Computed values

Fe4Ni5Zn (P4/mmm, #123), double counting: fixed, bands: r2scan, kelvin: 600, wavelength: 5000 by r2SCAN+DMFT at 600 K with a fixed double counting, paramagnetic, from the conductivity under 0.5 eV → plasma energy of the conductivity under 0.5 eV by DMFT 4.87 eV
orthorhombic MnCoSi (Pnma) by r2SCAN+DMFT at 600 K with a fixed double counting, paramagnetic, from the conductivity under 0.5 eV → plasma energy of the conductivity under 0.5 eV by DMFT 3.38 eV